{"compound": "CuIr", "space_group": "P-3m1", "method": "SevenNet-0 (machine-learned potential)", "bulk modulus [GPa]": 223}
{"compound": "intermetallic LiSrBi", "space_group": "Pnma, no. 62", "method": "r²SCAN", "volume [Å³ per atom]": 29}
{"compound": "2H-SnS2", "system": "-3% biaxial strain in the (0001) plane", "method": "PBE+rVV10L", "hole mass (harmonic mean over directions) [m_e]": 0.562, "energy relative to the unstrained cell [meV/atom]": 20.58, "mean in-plane stress, positive in tension [GPa]": -4.830}
{"compound": "nickel silicide (Ni2Si)", "space_group": "I4/mmm, no. 139", "method": "r²SCAN", "formation energy [eV per atom]": -0.4, "experimental value": "Ni2Si (Pnma): formation enthalpy = -139 kJ/mol, or -0.481 eV/atom"}
{"compound": "Zr3HfSe8", "space_group": "Pmm2", "system": "sheet, 1 layer", "method": "HSE06@PBE", "remark": "doubtful", "surface electron affinity [eV]": 4.5}
{"compound": "Li4H3I", "space_group": "Pm-3m", "method": "LDA", "mean electronic relative permittivity": 4.314, "long-wavelength refractive index (mean over directions)": 2.077, "birefringence (extraordinary less ordinary index)": 0.000}
{"compound": "Rb2Se5", "space_group": "C2/m", "method": "r²SCAN+rVV10", "net magnetic moment [μB per atom]": 0.0}
{"compound": "strontium lanthanum phosphide (Sr2LaP2)", "space_group": "P-3m1, no. 164", "method": "optB86b-vdW", "density [g/cm³]": 3.57, "energy above competing phases [meV/atom]": 74, "states at Fermi level [per eV per atom]": 0.29}
{"compound": "delafossite CuAlO2", "space_group": "R-3m, no. 166", "system": "+1% biaxial strain in the (0001) plane", "method": "GGA-PBE", "lowest optical phonon at the zone centre (negative if imaginary) [cm⁻¹]": 151.1}
{"compound": "sodium nitride (NaN3)", "space_group": "R-3m, no. 166", "method": "r²SCAN", "volume [Å³ per atom]": 14}
{"compound": "SrMn2NiP2", "space_group": "P-3m1", "method": "r²SCAN", "largest atomic moment [μB]": 3.10, "magnetisation [T]": 0.00, "size of the spin polarisation at Fermi level [%]": 0.0, "lead of parallel spins over the best other order [meV per magnetic atom]": -178}
{"compound": "titanium tin selenide (TiSnSe4)", "space_group": "P2/m, no. 10", "system": "2D slab, 2 layers", "method": "LDA", "cleavage energy [J/m²]": 0.3}